DFT results

We ran r2SCAN on Y2FeCuC in P4/mmm, #123 and found that its mean Bader charge (Y) is 1.66 e, its mean Bader charge (Fe) is -0.10 e, its mean Bader charge (Cu) is -1.37 e and its mean Bader charge (C) is -1.86 e. We ran r2SCAN on SrB2S4 in Cccm, #66 and found that its mean Bader charge (Sr) is 1.58 e, its mean Bader charge (B) is 1.64 e and its mean Bader charge (S) is -1.21 e. We ran r2SCAN on Hf3SnC2 in P63/mmc and found that its mean Bader charge (Hf) is 1.79 e, its mean Bader charge (Sn) is -0.98 e and its mean Bader charge (C) is -2.19 e. We ran r²SCAN+rVV10 on Sr2GaBiSb in Pmmn, #59 and found that its mean Bader charge (Sr) is 1.40 e, its mean Bader charge (Ga) is -0.21 e, its mean Bader charge (Bi) is -1.05 e and its mean Bader charge (Sb) is -1.55 e. When ordered Rb1.5K0.5AuBi in Pm, #6 is calculated with r²SCAN+rVV10, the mean Bader charge (Rb) is 0.73 e, the mean Bader charge (K) is 0.75 e, the mean Bader charge (Au) is -0.70 e and the mean Bader charge (Bi) is -0.76 e. We ran r2SCAN on Ti5RhPt2 in P-4m2 and found that its mean Bader charge (Ti) is 1.14 e, its mean Bader charge (Rh) is -1.20 e and its mean Bader charge (Pt) is -2.26 e. When Y6MgRh2 in Immm, #71 is calculated with r2SCAN, the mean Bader charge (Y) is 1.03 e, the mean Bader charge (Mg) is -1.18 e and the mean Bader charge (Rh) is -2.51 e. When BaMgIn3 in I4mm, #107 is calculated with r2SCAN, the mean Bader charge (Ba) is 1.21 e, the mean Bader charge (Mg) is 1.30 e and the mean Bader charge (In) is -0.84 e. We ran r2SCAN on ordered Mg2Ga0.5Al0.5 in Amm2, #38 and found that its mean Bader charge (Mg) is 1.24 e, its mean Bader charge (Ga) is -2.42 e and its mean Bader charge (Al) is -2.54 e. When Ag3RuF8 in C222, #21 is calculated with r2SCAN, the mean Bader charge (Ag) is 0.90 e, the mean Bader charge (Ru) is 2.33 e and the mean Bader charge (F) is -0.63 e. We ran r2SCAN on Ca3Si2N2 in P21/m and found that its mean Bader charge (Ca) is 1.44 e, its mean Bader charge (Si) is 0.03 e and its mean Bader charge (N) is -2.18 e. We ran r2SCAN on BaRuGa3 in Pm-3m, #221 and found that its mean Bader charge (Ba) is 1.10 e, its mean Bader charge (Ru) is -1.04 e and its mean Bader charge (Ga) is -0.02 e. We ran r2SCAN on Nb2NiIr in P4/mmm and found that its mean Bader charge (Nb) is 1.00 e, its mean Bader charge (Ni) is -0.51 e and its mean Bader charge (Ir) is -1.49 e. We ran r2SCAN on Zr3Rh3Zn2 in P6_3/mcm, #193 and found that its mean Bader charge (Zr) is 1.40 e, its mean Bader charge (Rh) is -1.51 e and its mean Bader charge (Zn) is 0.15 e. When La3Ag3Au2 in P-62m, #189 is calculated with r2SCAN, the mean Bader charge (La) is 1.51 e, the mean Bader charge (Ag) is -0.63 e and the mean Bader charge (Au) is -1.32 e. We ran r2SCAN on La2NiRh3Sn4 in P-4m2, #115 and found that its mean Bader charge (La) is 1.60 e, its mean Bader charge (Ni) is -0.44 e, its mean Bader charge (Rh) is -1.10 e and its mean Bader charge (Sn) is 0.13 e. We ran r2SCAN on Pd8In2Te in P4/mmm, #123 and found that its mean Bader charge (Pd) is -0.25 e, its mean Bader charge (In) is 0.85 e and its mean Bader charge (Te) is 0.30 e. When Li2AgPO4 in I-42m, #121 is calculated with r2SCAN, the mean Bader charge (Li) is 0.90 e, the mean Bader charge (Ag) is 0.65 e, the mean Bader charge (P) is 3.85 e and the mean Bader charge (O) is -1.58 e. When Nb2AuAl in P4/mmm, #123 is calculated with r2SCAN, the mean Bader charge (Nb) is 0.62 e, the mean Bader charge (Au) is -2.04 e and the mean Bader charge (Al) is 0.80 e. We ran r²SCAN+rVV10 on C9H9Cl2N3O3S in P-1 and found that its mean Bader charge (C) is 0.25 e, its mean Bader charge (H) is 0.22 e, its mean Bader charge (O) is -1.41 e, its mean Bader charge (N) is -0.99 e, its mean Bader charge (S) is 3.39 e and its mean Bader charge (Cl) is -0.23 e. When LaIr4In2Ge4 in I-42m, #121 is calculated with r2SCAN, the mean Bader charge (La) is 1.64 e, the mean Bader charge (Ir) is -1.03 e, the mean Bader charge (In) is 0.66 e and the mean Bader charge (Ge) is 0.29 e. We ran r2SCAN on ScTaP2 in R3m, #160 and found that its mean Bader charge (Sc) is 1.64 e, its mean Bader charge (Ta) is 1.45 e and its mean Bader charge (P) is -1.55 e. We ran r2SCAN on Ba2EuUO6 in P2_1/c, #14 and found that its mean Bader charge (Ba) is 1.57 e, its mean Bader charge (Eu) is 1.92 e, its mean Bader charge (U) is 2.81 e and its mean Bader charge (O) is -1.31 e. We ran r2SCAN on CaMgCu2 in R-3m and found that its mean Bader charge (Ca) is 1.36 e, its mean Bader charge (Mg) is 1.41 e and its mean Bader charge (Cu) is -1.38 e. We ran r2SCAN on FeRh6Pt in P-6m2, #187 and found that its mean Bader charge (Fe) is 0.81 e, its mean Bader charge (Rh) is -0.08 e and its mean Bader charge (Pt) is -0.32 e. We ran r²SCAN+rVV10 on C2H8Br3CuNO in P-1, #2 and found that its mean Bader charge (N) is -1.14 e, its mean Bader charge (H) is 0.29 e, its mean Bader charge (Cu) is 0.84 e, its mean Bader charge (C) is 0.39 e, its mean Bader charge (O) is -1.18 e and its mean Bader charge (Br) is -0.53 e. We ran r²SCAN+rVV10 on C5H4CuN3O in Pnma, #62 and found that its mean Bader charge (Cu) is 0.83 e, its mean Bader charge (C) is 0.81 e, its mean Bader charge (O) is -1.26 e, its mean Bader charge (N) is -1.36 e and its mean Bader charge (H) is 0.11 e. We ran r2SCAN on Ba2P6O17 in P21/c and found that its mean Bader charge (Ba) is 1.75 e, its mean Bader charge (P) is 3.88 e and its mean Bader charge (O) is -1.57 e. We ran r²SCAN+rVV10 on Na2ThGeSe4 in P2/m, #10 and found that its mean Bader charge (Na) is 0.86 e, its mean Bader charge (Th) is 2.21 e, its mean Bader charge (Ge) is 0.78 e and its mean Bader charge (Se) is -1.18 e. When CuSeO4 in P2_1/m, #11 is calculated with r2SCAN, the mean Bader charge (Cu) is 1.33 e, the mean Bader charge (Se) is 2.96 e and the mean Bader charge (O) is -1.07 e. We ran r2SCAN on Ni5Cu2Zn5 in C2/m, #12 and found that its mean Bader charge (Ni) is -0.20 e, its mean Bader charge (Cu) is -0.06 e and its mean Bader charge (Zn) is 0.23 e. We ran r2SCAN on Pd12Cu3Ga in P4/mmm and found that its mean Bader charge (Pd) is -0.14 e, its mean Bader charge (Cu) is 0.31 e and its mean Bader charge (Ga) is 0.71 e.